DFT results

Sr2TiPbO6 (space group R-3) by CAM-B3LYP => theoretical minimum vertical band gap 6.504 eV